First-principles data

formula & symmetry & method & total magnetic moment per atom [μ_B/atom] \\
\hline
ZnTi$_{2}$C & R-3m, No. 166 & PBEsol & 0.00 \\
ZrCs$_{2}$SeCl$_{4}$ & Immm, No. 71 & r2SCAN & 0.00 \\
Cr$_{2}$V$_{3}$B$_{12}$ & P6/mmm, No. 191 & r2SCAN & 0.09 \\
sodium orthophosphate & P2$_{1}$3, No. 198 & r2SCAN & 0.00 \\